Simulation summary

Crystal & Space group & Case & Functional & Remark & Result \\
\hline
SrIrCu2 & R-3m & - & DFT (r2SCAN) & - & interband ε2 (0.5 eV) 15; interband ε2 (0.75 eV) 16; interband ε2 (1 eV) 27; interband ε2 (1.25 eV) 23; interband ε2 (1.5 eV) 19; interband ε2 (2 eV) 16 \\
B2 TiCo & Pm$\bar{3}$m & - & Meep, on r2SCAN & - & wire-grid extinction ratio at 248 nm 27.4 dB; wire-grid transmittance at 248 nm 52 % \\
Au1 Cu1 In2 Pb4 & P3m1 & using the AuCuIn$_2$Sn$_4$ cell parameters & DFT-PBEsol & doubtful & density of states within about 0.2 eV of the Fermi level 0.360 states/eV per atom \\
Bi1 F5 Sn1 & C2/c & - & DFT (r2SCAN) & - & mean Bader basin volume (Bi) 18.1 Å³; mean Bader basin volume (Sn) 25.6 Å³; mean Bader basin volume (F) 17.9 Å³ \\